{"formula": "BaCaTe₂", "sg": "Pmmn", "xc": "r²SCAN+rVV10", "hole eff. mass (b direction) [m_e]": 0.44, "m*h,∥c [m_e]": 0.74, "hole effective mass along a [m_e]": 0.78}
{"formula": "MnPt₇", "sg": "Cmmm", "case": "biaxially strained by +1.5% in the (001) plane", "xc": "PBEsol+DMFT", "highest long-lived on-site d-electron moment in the paramagnetic (PM) phase [μB]": 3.936, "max. instantaneous d moment [μB]": 4.045}
{"formula": "monoclinic LaNbO₄(110)/rhombohedral YOF(0001) interface", "xc": "r²SCAN+rVV10 with HSE06 band edges", "ΔEv (LaNbO₄ relative to YOF) [eV]": 0.989, "ΔEc (LaNbO₄ relative to YOF) [eV]": -0.409}
{"formula": "F₆NaRb₂Tl", "sg": "Fm-3m", "xc": "r2SCAN", "average QTAIM atomic volume of Rb [Å^3]": 25.6, "average QTAIM atomic volume of Na [Å^3]": 7.6, "average QTAIM atomic volume of Tl [Å^3]": 14.4, "average QTAIM atomic volume of F [Å^3]": 16.1}
{"formula": "quaternary Heusler CoFeGeMn", "xc": "r2SCAN", "mass density [g cm⁻³]": 8.82}
{"formula": "Cl₃CuMn", "sg": "R-3", "xc": "r²SCAN+U+rVV10", "four-phonon scattering fraction for heat-carrying modes at 300 K from the Boltzmann transport equation with r2SCAN+U [%]": 13.0, "phonon mean free path at 50% cumulative lattice thermal conductivity at 300 K (BTE, r2SCAN+U) [nm]": 29.3}
{"formula": "bixbyite In₂O₃", "case": "Zn–vacancy complex (Zn_In–Vac_O)", "xc": "PBE0", "Eb for (Zn_In-Vac_O) (q = +1) from Zn_In (q = -1) + Vac_O (q = +2) (> 0 is attractive) [eV]": 1.36}
{"formula": "IrScYZn", "sg": "F-43m", "xc": "HSE06", "lowest zone-center optical phonon frequency (negative if imaginary) [1/cm]": 80.97}
{"formula": "Sc8In2AlGa", "sg": "Imm2", "xc": "r2SCAN", "mass density [g cm⁻³]": 4.324, "mean NN distance [angstrom]": 2.911, "unit-cell edge length a [angstrom]": 4.944, "unit-cell parameter b [angstrom]": 12.45, "unit cell dimension c [angstrom]": 8.559, "mean nearest-neighbour (NN) distance of aluminum for a coordination number of 11 [angstrom]": 3.112}
{"formula": "Cr₂MnMo₃V₆", "sg": "Cmmm", "case": "-1.2% [010] uniaxial strain", "xc": "PBEsol", "remark": "without LO-TO splitting", "highest Γ-point phonon frequency [1/cm]": 337}
{"formula": "Sn3O4", "sg": "P42/mbc", "case": "N on O's site, site 8h at 0.1 0.62 0", "xc": "r²SCAN with HSE06 band edges", "remark": "further charges may be stable", "(0/1-) thermodynamic transition level above the valence band edge [eV]": 0.69, "(0/1-) thermodynamic transition level below the conduction band edge [eV]": 1.67}
{"formula": "Ag₅MgY₂", "sg": "I4/mmm", "xc": "r2SCAN", "hyperbolic spectral bandwidth Δ(ħω) [eV]": 0.00, "mean interband ε″ (800–2500 nm)": 35}
{"formula": "Cr₂GaNi₉", "sg": "P4/mmm", "xc": "r²SCAN + SOC", "spin-only saturation magnetization μ₀M_s [T]": 0.31}
{"formula": "L12 YAl3", "sg": "Pm-3m", "case": "holes", "xc": "HSE06 + SOC", "Seebeck coefficient at 600 K and a carrier concentration of 1e+18 cm⁻³ [uV/K]": 1, "Seebeck coefficient at 600 K and a carrier concentration of 1e+19 cm⁻³ [uV/K]": 1, "Seebeck coefficient at 600 K and a carrier concentration of 1e+20 cm⁻³ [uV/K]": 1, "Seebeck coefficient at 600 K and a carrier concentration of 1e+21 cm⁻³ [uV/K]": 0}
{"formula": "I4/mmm Ba2SnO4(001) on Pnma LaYO3(100)", "xc": "r²SCAN+rVV10 with HSE06 band edges", "ΔEv (Ba₂SnO₄ relative to LaYO₃) [eV]": 0.395, "ΔEc (Ba₂SnO₄ relative to LaYO₃) [eV]": -1.54}
{"formula": "Ag3NbTe4", "sg": "P-43m", "case": "at 300 K", "xc": "r²SCAN+rVV10", "50% thermal conductivity accumulation frequency at 100 nm grain size [1/cm]": 26, "90% thermal conductivity accumulation frequency at 100 nm grain size [1/cm]": 51}
{"formula": "BeCs₂F₄", "sg": "Pnma", "xc": "r²SCAN shifted to the HSE06 gap", "static refractive index n(0)": 1.48, "high-frequency dielectric constant": 2.20, "index of refraction n for 589 nm light": 1.49, "static electronic birefringence": 0.000, "refractive-index anisotropy at 589 nm": 0.000, "Abbe number": 94}
{"formula": "AlCo", "sg": "P6/mmm", "xc": "r2SCAN", "lowest zone-center optical phonon frequency (negative if imaginary) [1/cm]": 77.41}
{"formula": "Hf3NbRu2", "sg": "P4/mmm", "xc": "r2SCAN", "average QTAIM atomic volume of Hf [Å^3]": 14.3, "average QTAIM atomic volume of Nb [Å^3]": 21.8, "average QTAIM atomic volume of Ru [Å^3]": 21.4}
{"formula": "CSi₅", "sg": "P-4m2", "case": "neutral Si vacancy defect (Vac_Si) (site 3 of 6), 48 atoms per supercell", "xc": "PBEsol", "remark": "doubtful", "near-Fermi-level density of states (DOS, window half-width ≈ 0.4 eV) [states/eV per atom]": 0.162}
{"formula": "Sillén-type BaBiO2Br", "sg": "Cmcm", "xc": "r2SCAN", "electron density-of-states effective mass [m_e]": 1.6, "effective density of states in the conduction band at 300 K [cm^-3]": 5.3e+19, "energy distance from the lowest conduction band to the next [eV]": 0.40, "hole eff. mass [m_e]": 2.7, "hole DOS mass mdh [m_e]": 5.7, "NV (300 K) [cm^-3]": 3.4e+20}
{"formula": "N₁₂Sc₇Ti₄", "sg": "P-1", "case": "(013) surface", "xc": "PBEsol", "surface energy [J m⁻²]": 1.3}
{"formula": "Au₉BiGa₂", "sg": "P6/mmm", "xc": "r2SCAN", "unscreened Drude ħω_p [eV]": 5.35, "energy of the lowest-lying plasmon [eV]": 11.40, "plasmonic quality factor −ε1/ε2 at 633 nm": 0.92, "solar absorptance αs (opaque) [%]": 28, "T_lum (film thickness 10 nm) [%]": 22, "hyperbolic spectral bandwidth Δ(ħω) [eV]": 0.00}
{"formula": "chekhovichite (Bi₂O₁₁Te₄)", "xc": "r²SCANh", "remark": "without LO-TO splitting", "highest Γ-point phonon frequency [1/cm]": 793}
{"formula": "Chevrel-phase Mo₆S₈Tl", "xc": "r2SCAN", "resistivity–mean free path product along the worst axis [×10⁻¹⁶ Ω m²]": 42.7}
{"formula": "Ag₄Ba₂Bi₃Sn", "sg": "P-4m2", "xc": "r²SCAN+rVV10", "unscreened Drude ħω_p [eV]": 3.19, "unscreened plasma energy (minimum over polarisation directions) [eV]": 1.88, "energy of the lowest-lying plasmon [eV]": 10.81, "solar absorptance αs (opaque) [%]": 48, "T_lum (film thickness 10 nm) [%]": 32, "hyperbolic spectral bandwidth Δ(ħω) [eV]": 0.13}
{"formula": "K3SbS4", "sg": "Cmc21", "xc": "HSEsol", "E_f [eV per atom]": -1.0}
{"formula": "DyGa₃InTi₂", "sg": "Fmm2", "xc": "PBEsol", "remark": "doubtful: the cells may be in different spin or electronic states, so their differences needn't come from the stated change", "magnetization M [μ_B/atom]": 0.7}
{"formula": "cubic perovskite BaO₃Zr", "case": "shear strain of +4.5% between the [110] and [001] directions", "xc": "LDA", "lowest zone-center optical phonon frequency (negative if imaginary) [1/cm]": 71.41, "average high-frequency dielectric constant": 4.932, "polarization-averaged long-wavelength refractive index": 2.221, "experimental value": "unstrained BaO3Zr (Pm-3m): electronic permittivity = 4"}
{"formula": "BLuPt₂", "sg": "P6₂22", "case": "conduction electrons", "xc": "HSE06 + SOC", "Seebeck coefficient at 300 K and a carrier concentration of 1e+18 cm⁻³ [uV/K]": 22, "Seebeck coefficient at 300 K and a carrier concentration of 1e+19 cm⁻³ [uV/K]": 22, "Seebeck coefficient at 300 K and a carrier concentration of 1e+20 cm⁻³ [uV/K]": 18, "Seebeck coefficient at 300 K and a carrier concentration of 1e+21 cm⁻³ [uV/K]": -30}
{"formula": "Cs2Cu3HgF12", "sg": "C2/m", "xc": "HSE06", "calculated band gap in one spin channel [eV]": 1.90}
{"formula": "AgCsHfTe₃", "sg": "P2₁/m", "case": "Ag on the Cs site (Ag_Cs), at the allowed chemical potentials that minimize its formation energy", "xc": "r²SCAN+rVV10 with HSE06 band edges", "ΔEf(q = 0) with the Fermi energy at the VBM [eV]": 0.81}